Computed values

BaGe₃Rh (No. 107) | r2SCAN meta-GGA | vibrational Helmholtz free energy at 50 K 24 meV/atom | vibrational Helmholtz free energy at 100 K 19 meV/atom | vibrational Helmholtz free energy at 200 K -3 meV/atom | vibrational Helmholtz free energy at 298 K -37 meV/atom | vibrational Helmholtz free energy at 600 K -186 meV/atom | vibrational Helmholtz free energy at 1000 K -443 meV/atom